Computed values

Within r2SCAN+U, Mg2TiTcO6 (No. 146) is found to have a cell volume (hexagonal axes, 30 atoms) of 311.4 Å³.
Within MACE-MPA-0+D3(BJ) (machine-learned potential), CsNaZnS2 (No. 15) is found to have a cell volume of 517.3 Å³ and a number of formula units Z of 4.
Sc4FePd2Zn (No. 166) was studied in r2SCAN+rVV10, where its cell volume (hexagonal axes) equals 410.2 Å³, its number of formula units Z equals 3 and its volume per atom equals 17.09 Å³.
Au3CuAg2 (No. 12) was studied in PET-MAD-S 1.6 (machine-learned potential), where its cell volume equals 199.3 Å³ and its number of atoms in the cell equals 12.
Within r2SCAN, Mg2NF (No. 166) is found to have a cell volume (hexagonal axes, 12 atoms) of 131.9 Å³.
Mg2IrAl3 (No. 166) was studied in r2SCAN, where its cell volume (hexagonal axes, 18 atoms) equals 298.7 Å³.
CdGeN2 (No. 119) was studied in rev-vdW-DF2, where its cell volume equals 167.6 Å³ and its number of atoms in the cell equals 8.
HfMn2Hg3 (No. 123) was studied in PBEsol, where its cell volume equals 107.7 Å³ and its number of formula units Z equals 1.
Within r2SCAN, MoSnS4 (No. 82) (remark: doubtful: two programs disagree under PBEsol) is found to have a cell volume of 346.3 Å³, a number of formula units Z of 2 and a volume per atom of 28.86 Å³.
TlFe2SnO6 (No. 1) was studied in r2SCAN+U, where its cell volume equals 118.1 Å³ and its number of formula units Z equals 1.
Ga3NPSb (No. 44) was studied in r2SCAN+D3(BJ)-ATM, where its cell volume equals 229.1 Å³ and its number of atoms in the cell equals 12.
Rh4Sb3AsSe4 (No. 146) was studied in PBEsol, where its cell volume (hexagonal axes) equals 684.2 Å³, its number of atoms in the cell equals 36 and its volume per atom equals 19.01 Å³.
FeP4O11 (P-1) was studied in r2SCAN+U, where its cell volume equals 816.0 Å³ and its number of formula units Z equals 4.
Ba3TeF4 (No. 123) was studied in r2SCAN+rVV10, where its cell volume equals 190.3 Å³ and its number of formula units Z equals 1.
Within MACE-MPA-0 (machine-learned potential), Ca2MnO4 (No. 139) (remark: not the ground state) is found to have a cell volume of 168.8 Å³ and a number of atoms in the cell of 14.
Within MACE-MPA-0 (machine-learned potential), SrCaHfZrO6 (No. 82) is found to have a cell volume (20 atoms) of 275.5 Å³.